Calculated properties

Ga2SiTe (I-42d), -2% uniaxial strain along [001] / r2SCAN (remark: without LO-TO splitting) / maximum zone-center phonon frequency (no LO-TO splitting) 408 cm⁻¹
BeCdSSe (11-20) surface (P3m1), 5.7 Å thick film / mTASK / surface ionization potential (IP) 5.93 eV
FeTaO4 (011) surface (P2/c), top layer O, then Fe / r2SCAN+U / calculated surface gap 2.35 eV
CaIrRuGe2 (I-4m2) / r2SCAN+rVV10 / formation enthalpy -0.66 eV atom⁻¹
KIrSe2 (P-3m1) / PBEsol / formation enthalpy -0.64 eV atom⁻¹
Nb4GaB (221) surface (P4/mcc) / r2SCAN / vacuum work function 4.06 eV
V3Zn (P4/mmm), at the lattice parameters of V3Al / PBEsol / ρλ figure of merit for basal-plane transport 7.449 10⁻¹⁶ Ω m² / ρ_0λ along c 12.42 10⁻¹⁶ Ω m²
Sr3Ge2O7 (P2_1/c) / r2SCAN+rVV10 / E_ST (electron) 0.21 eV / electron polaron level below the CBM 2.40 eV
Sr6HfO8 (Fm-3m) / PBEsol / min. optical phonon freq. at Γ (imag. as negative) 69.06 cm⁻¹ / ε_∞ (isotropic average) 3.663 / average κ_L at 300 K 4.615 W/(m K) / directionally averaged lattice thermal conductivity at 300 K without isotope scattering 4.625 W/(m K) / directionally averaged long-wavelength refractive index 1.914 / signed birefringence (n_ε − n_ω) 0.000
Pd6AgAl2 (Fmmm) / HSE06 / formation enthalpy -0.68 eV atom⁻¹
zinc-blende InP (F-43m), nearest-neighbor Cd_In–Zn_In pair / HSE06 (remark: Cd_In–Zn_In(-1) may not be converged) / M_tot (q = -1) 1 μB
LaTaO4 (I4_1/a), mobile holes (h⁺) / r2SCAN + spin-orbit coupling / Seebeck coefficient S at T = 300 K and doping concentration 1e+18 cm⁻³ 777 μV/K / Seebeck coefficient S at T = 300 K and doping concentration 1e+19 cm⁻³ 579 μV/K / Seebeck coefficient S at T = 300 K and doping concentration 1e+20 cm⁻³ 381 μV/K / Seebeck coefficient S at T = 300 K and doping concentration 1e+21 cm⁻³ 186 μV/K
GdS2 (P2_1/c), temp. 600 K / r2SCAN / frequency below which phonons contribute 50% of κ_L in 100 nm grains 60 cm⁻¹ / frequency below which phonons contribute 90% of κ_L in 100 nm grains 148 cm⁻¹
CaZrBi (P4/nmm) / r2SCAN+rVV10 / bulk modulus K 61 GPa
TlInSiS4 (Pnma) / r2SCAN+rVV10 shifted to the HSE06 gap / refractive index n (λ → ∞) 2.29 / optical dielectric constant 5.26 / refractive index at 589 nm 2.41 / zero-frequency electronic birefringence Δn(0) 0.102 / birefringence at a wavelength of 589 nm 0.130 / constringence 15
Pt7Ge2Sb (I4/mmm) / r2SCAN / bulk modulus K 200 GPa